| formula | symmetry | theory | spontaneous magnetization [T] |
|---|---|---|---|
| C28H30MnN4O8 | P-1, #2 | r2SCAN+rVV10 | 0.090 |